When Y3Mn2Ni7 (R-3m) is calculated with r²SCAN + spin-orbit coupling, the magnetic anisotropy constant K is -1.05 MJ/m³ and the MCA energy is -0.58 meV per magnetic atom.
We ran r²SCAN + spin-orbit coupling on tetragonal Fe5Ni4 (I4/mmm, No. 139) and found that its magnetic anisotropy constant K is -0.93 MJ/m³, its MCA energy is -0.066 meV per magnetic atom and its spin magnetisation is 1.95 T.
We ran r²SCAN + spin-orbit coupling on tetragonal CrPd5Cu4 (P4/mmm, No. 123) and found that its magnetic anisotropy constant K is -0.24 MJ/m³ and its MCA energy is -0.20 meV per magnetic atom.
When orthorhombic YWFe11 (Imm2, No. 44) is calculated with r²SCAN + spin-orbit coupling, the magnetic anisotropy constant K is 2.20 MJ/m³, the MCA energy is 0.22 meV per magnetic atom, the anisotropy field B_a is 3.2 T, the κ (magnetic hardness) is 0.96, the upper bound on (BH)_max is 601 kJ/m³ and the spin magnetisation is 1.74 T.
We ran r²SCAN + spin-orbit coupling on Y3HfFe8 (R3m) and found that its magnetic anisotropy constant K is 0.27 MJ/m³, its MCA energy is 0.041 meV per magnetic atom, its anisotropy field B_a is 0.80 T, its κ (magnetic hardness) is 0.69, its upper bound on (BH)_max is 146 kJ/m³ and its spin magnetisation is 0.86 T.
When rhombohedral SrMnF6 (R-3, No. 148) is calculated with r²SCAN + spin-orbit coupling, the magnetic anisotropy constant K is -0.030 MJ/m³, the MCA energy is -0.022 meV per magnetic atom and the spin magnetisation is 0.30 T.
We ran r²SCAN + spin-orbit coupling on tetragonal TiNb2Sn (P42/mmc, No. 131) and found that its magnetic anisotropy constant K is -0.082 MJ/m³, its MCA energy is -0.038 meV per magnetic atom and its spin magnetisation is 0.20 T.
When L12 Mn3Rh (Pm-3m, No. 221) is calculated with r²SCAN + spin-orbit coupling, the magnetic anisotropy constant K is 1.42 MJ/m³, the MCA energy is 0.17 meV per magnetic atom, the anisotropy field B_a is 4.5 T, the κ (magnetic hardness) is 1.67, the upper bound on (BH)_max is 128 kJ/m³ and the spin magnetisation is 0.80 T.
We ran r²SCAN + spin-orbit coupling on orthorhombic Cr3C (Pnma, No. 62) and found that its magnetic anisotropy constant K is 0.11 MJ/m³ and its MCA energy is 0.0088 meV per magnetic atom.
We ran r²SCAN + spin-orbit coupling on orthorhombic MnPd4Au (Cmmm, No. 65) and found that its magnetic anisotropy constant K is 0.31 MJ/m³ and its MCA energy is 0.18 meV per magnetic atom.
We ran r²SCAN + spin-orbit coupling on orthorhombic MnCu4Ga (Cmmm, No. 65) and found that its magnetic anisotropy constant K is 0.026 MJ/m³, its MCA energy is 0.012 meV per magnetic atom, its anisotropy field B_a is 0.11 T, its κ (magnetic hardness) is 0.29, its upper bound on (BH)_max is 42 kJ/m³ and its spin magnetisation is 0.61 T.
When orthorhombic NiPd4Ag2 (Cmmm, No. 65) is calculated with r²SCAN + spin-orbit coupling, the magnetic anisotropy constant K is 0.028 MJ/m³, the MCA energy is 0.019 meV per magnetic atom and the spin magnetisation is 0.19 T.
When Y2FeRh5B2 (P4/mbm) is calculated with r²SCAN + spin-orbit coupling, the magnetic anisotropy constant K is -0.80 MJ/m³, the MCA energy is -0.70 meV per magnetic atom and the spin magnetisation is 0.38 T.
When rhombohedral YTa2Co9 (R-3m, No. 166) is calculated with r²SCAN + spin-orbit coupling, the magnetic anisotropy constant K is 4.32 MJ/m³, the MCA energy is 0.47 meV per magnetic atom, the anisotropy field B_a is 11 T, the κ (magnetic hardness) is 2.28, the upper bound on (BH)_max is 208 kJ/m³ and the spin magnetisation is 1.02 T.
When orthorhombic FePd14Au (Amm2, No. 38) is calculated with r²SCAN + spin-orbit coupling, the magnetic anisotropy constant K is 0.57 MJ/m³, the MCA energy is 0.85 meV per magnetic atom, the anisotropy field B_a is 3.6 T, the κ (magnetic hardness) is 2.11, the upper bound on (BH)_max is 32 kJ/m³ and the spin magnetisation is 0.40 T.
We ran r²SCAN + spin-orbit coupling on orthorhombic VPd3Pt2 (Cmmm, No. 65) and found that its magnetic anisotropy constant K is 2.26 MJ/m³, its MCA energy is 1.2 meV per magnetic atom and its spin magnetisation is 0.18 T.